formula	symmetry	method	remark	result
tetragonal MgRu$_3$Si$_2$	P4/mmm	r²SCAN	-	unit cell volume 79.08 Å³; number of atoms in the cell 6
orthorhombic CoAgPtNiAl$_4$	Pmmm	HSE06	doubtful: it relaxed to a cell whose proportions differ from the given one's by over 8%	unit cell volume 108.1 Å³; number of atoms in the cell 8
tetragonal Y$_2$TiRh$_4$As$_3$	P$\bar{4}$m2	r²SCAN	-	unit cell volume (10 atoms) 175.3 Å³; volume per atom 17.53 Å³
monoclinic Bi$_2$AsSeS	C2/m	LDA	-	unit cell volume 509.3 Å³; number of formula units Z 4
skutterudite Co$_2$Ge$_3$S$_3$	-	r²SCAN	-	unit cell volume (hexagonal axes) 1538 Å³; number of formula units Z 12
NdRh3Ni3As4	No. 187	PBE	-	unit cell volume (11 atoms) 166.3 Å³; volume per atom 15.12 Å³
silicon-I	-	revPBE	-	unit cell volume (8 atoms) 164.5 Å³; volume per atom 20.56 Å³
hexagonal YPtMg	P$\bar{6}$2m	r²SCAN	-	unit cell volume (9 atoms) 190.9 Å³
rhombohedral ZnNiC$_2$O$_6$	R$\bar{3}$	PBE	-	unit cell volume (hexagonal axes) 285.8 Å³; number of atoms in the cell 30; volume per atom 9.527 Å³
cubic PdGa$_2$F$_6$	Fm$\bar{3}$m	PBEsol	-	unit cell volume 540.1 Å³; number of atoms in the cell 36; volume per atom 15.00 Å³
WC-type hafnium mononitride	-	PBE	-	unit cell volume (2 atoms) 24.04 Å³
Nb3Co6Ga2Si	Immm	r²SCAN	-	unit cell volume 308.4 Å³; number of formula units Z 2